compound & symmetry & functional & powder-averaged static SHG coefficient [pm/V] & static SHG d_max (parallel polarizations) [pm/V] \\
\hline
VBiO₄ & C2 & r2SCAN, static, by perturbation theory & 6.42 & 11.05 \\